Computed values

Calculations on Bi4Po3S3 (R3m) with r²SCAN+rVV10 yield an electron effective mass of 0.24 m0.
With WC, we obtain for RbK2TlCl4 (P2/m, #10) an electron effective mass of 0.66 m0.
Calculations on ScNbO4 (Cmmm, #65) (-1.6% uniaxial strain along [100]) with HSE06 yield an electron effective mass of 0.88 m0.
Calculations on Lu2SSeH2 (P-3m1) with PBEsol yield an electron effective mass of 0.25 m0.
With PBEsol, we obtain for Li3AgSr4As4 (I-42m, #121) (remark: doubtful) an electron effective mass of 0.25 m0.
With r²SCAN, we obtain for CS2 (P42/mnm) (at 0.5 GPa) (remark: doubtful) an electron effective mass of 1.08 m0.
With r²SCAN+U, we obtain for VO2 (C2/m, #12) an electron effective mass of 1.40 m0.
Calculations on GaAl4As5 (I-4, #82) with AM05 (remark: doubtful) yield an electron effective mass of 0.32 m0.
With r²SCAN, we obtain for La2SeF4 (R-3m) an electron effective mass of 5.00 m0.
With r²SCAN+rVV10, we obtain for AgZn2InS4 (I-42m, #121) an electron effective mass of 0.17 m0.
With r²SCAN+rVV10, we obtain for Cs4PdAs2S8 (P-1, #2) an electron effective mass of 4.50 m0.
Calculations on Ag4AlGaB2S8 (C2, #5) with r²SCAN yield an electron effective mass of 0.24 m0.
Calculations on Rb2AgCl7 (C2/m, #12) with HISS yield an electron effective mass of 1.70 m0.
With r²SCAN, we obtain for Al5PSb4 (R3m) (+1.5% biaxial strain in the (0001) plane) an electron effective mass of 0.17 m0.
With r²SCAN+rVV10, we obtain for Ag2HgSiSe4 (I-42m, #121) an electron effective mass of 0.09 m0.
With r²SCAN+U, we obtain for Cu2Cr2O7 (Fdd2, #43) an electron effective mass of 2.80 m0.
With r²SCAN, we obtain for CsMn(SCN)3 (P21/c, #14) an electron effective mass of 27.00 m0.
With r²SCAN+rVV10, we obtain for RaTlBi (P3m1, #156) an electron effective mass of 0.30 m0.
Calculations on γ-TeO2 (-1% uniaxial strain along [001]) with r²SCAN yield an electron effective mass of 0.67 m0.
With r²SCAN+rVV10, we obtain for C12H15ClO3 (P21, #4) an electron effective mass of 6.80 m0.
Calculations on K2CO3 (P63/mmc) with r²SCAN yield an electron effective mass of 0.61 m0.
With GLLB-SC, we obtain for HgAlInS2Te2 (C2) an electron effective mass of 0.18 m0.
Calculations on farringtonite-type Co3(PO4)2 with r²SCAN+U yield an electron effective mass of 34.00 m0.
With r²SCAN, we obtain for K3LiRhO4 (C2/c, #15) an electron effective mass of 48.00 m0.